- Zr$_{6}$FeIn$_{5}$ (Immm): PET-OMat-S (machine-learned potential) volume of the unit cell (24 atoms) 511.6 Å³, volume per atom 21.32 Å³
- Zr$_{2}$CSb (P6$_{3}$/mmc): r²SCAN conventional cell volume 144.3 Å³, number of atoms in the cell 8
- YTh$_{2}$H$_{6}$ (Immm): GGA-PBEsol unit cell volume (18 atoms) 228.4 Å³
- PbCdSSe (P3m1): PET-MAD-S 1.6 (machine-learned potential) unit cell volume (Z = 1) 99.70 Å³, volume per atom 24.93 Å³
- Ca$_{2}$CrTc$_{2}$O$_{12}$ (C2/c): r²SCAN volume of the unit cell (68 atoms) 943.2 Å³
- Li4H4SeSO10 (P1): GGA-PBEsol unit cell volume 215.1 Å³, number of atoms in the cell 20
- V$_{2}$FeB$_{2}$ (P4/mbm): r²SCAN cell volume V (10 atoms) 93.70 Å³
- ScInSe$_{2}$ (Amm2): HSE volume of the conventional unit cell (8 atoms) 182.7 Å³, volume per atom 22.84 Å³
- Sc$_{2}$InAlC (P4/mmm): r²SCAN volume of the conventional unit cell 85.02 Å³, number of atoms in the cell 5, volume per atom 17.00 Å³
- LaPt$_{3}$Ga$_{2}$ (P6/mmm): MACE-MPA-0 (machine-learned potential) cell volume 111.6 Å³, number of atoms in the cell 6
- Ti2CoNiSi2 (Pmn21): GGA-PBE unit-cell volume (12 atoms) 157.4 Å³, volume per atom 13.12 Å³
- AuIn$_{2}$Sn$_{2}$Sb (R$\bar{3}$m): GGA-PBEsol cell volume V (hexagonal axes) 449.7 Å³, number of atoms in the cell 18
- TaHfC$_{2}$ (P4/mmm): GGA-PBEsol volume of the unit cell (4 atoms) 46.02 Å³
- BaCa2Mg (P4/mmm): vdW-DF-cx cell volume V (Z = 1) 160.6 Å³, volume per atom 40.15 Å³
- TiVSn (I4/mmm): PET-MAD-S 1.6 (machine-learned potential) unit cell volume 213.4 Å³, number of atoms in the cell 12, volume per atom 17.79 Å³
- ScZn$_{2}$ (P6/mmm): r²SCAN+rVV10 cell volume (3 atoms) 50.67 Å³
- Sb$_{2}$O$_{5}$ (C2/c): MACE-MPA-0 (a learned potential that was trained on PBE), at its own relaxed structure and not DFT's unit cell volume (Z = 4) 335.2 Å³
- YbTe (Fm$\bar{3}$m): LAK unit-cell volume (Z = 4) 259.7 Å³, volume per atom 32.46 Å³
- HgThSe$_{4}$ (P$\bar{1}$): r²SCAN+rVV10 volume of the unit cell (Z = 4) 679.0 Å³
- LiBeP (P$\bar{6}$m2): HSE conventional cell volume (3 atoms) 44.43 Å³
- SrMgAgGe$_{2}$ (I$\bar{4}$m2): r²SCAN cell volume (Z = 2) 221.3 Å³
- fcc Au: r²SCAN cell volume V 70.14 Å³, number of atoms in the cell 4
- CsNa$_{2}$SbS$_{4}$ (I$\bar{4}$2m): PET-OMat-S (machine-learned potential) unit-cell volume (Z = 2) 497.4 Å³
- WAlO$_{4}$ (C2/m): GGA-PBEsol unit cell volume (Z = 4) 237.8 Å³